compound  symmetry  functional  result
Au2PdIn  I4/mmm  SevenNet-l3i5 (machine-learned potential)  unit cell volume 145.5 Å³; number of atoms in the cell 8
Al3In4PAs6  R3m  r2SCAN meta-GGA  volume of the conventional unit cell (hexagonal axes) 1075 Å³; number of formula units Z 3
W2Ca3N6  I4/mmm  r2SCAN meta-GGA  unit cell volume (Z = 2) 299.1 Å³
Hf2NiS4  C2/m  r2SCAN meta-GGA  unit cell volume 252.4 Å³; number of formula units Z 2
Tl8PdNi3  Pm-3m  MS-PBEl  cell volume (Z = 1) 267.0 Å³; volume per atom 22.25 Å³
InAgSr2O4  P4/mmm  DFT (PBE)  cell volume 145.7 Å³; number of atoms in the cell 8; volume per atom 18.22 Å³
MgPd5  Cmmm  HSE06 hybrid DFT  volume of the conventional unit cell 181.3 Å³; number of formula units Z 2; volume per atom 15.10 Å³
magnesium dicarbide  C2/m  r2SCAN meta-GGA  volume of the conventional unit cell 144.5 Å³; number of formula units Z 4